formula  space group  method  result
In₇GeIrO₈  F4̄3m, no. 216  r²SCAN  max/min LTC anisotropy at 300 K (DFT-r2SCAN + BTE) 1.00; r2SCAN BTE phonon thermal conductivity κph in the direction of poorest heat conduction at 300 K 5.56 W/m·K; mode-averaged phonon linewidth normalized by frequency at 300 K with the r2SCAN meta-GGA 3.5 %; lattice thermal conductivity along the most conductive direction at 300 K (BTE, r2SCAN) 5.56 W/m·K; Λ at κ_cum/κL = 0.5 (r2SCAN phonon BTE, 300 K) 73.2 nm; r2SCAN-BTE orientationally averaged lattice thermal conductivity at 300 K in the isotopically pure limit 5.56 W/m·K
NaZnAs  P4/nmm, no. 129  r²SCAN  max/min LTC anisotropy at 300 K (DFT-r2SCAN + BTE) 1.82; r2SCAN BTE phonon thermal conductivity κph in the direction of poorest heat conduction at 300 K 1.71 W/m·K; average frequency-normalised phonon linewidth at 300 K (Boltzmann transport, r2SCAN) 2.7 %; lattice thermal conductivity along the most conductive direction at 300 K (BTE, r2SCAN) 3.10 W/m·K; Λ at κ_cum/κL = 0.5 (r2SCAN phonon BTE, 300 K) 8.0 nm; r2SCAN-BTE orientationally averaged lattice thermal conductivity at 300 K in the isotopically pure limit 2.65 W/m·K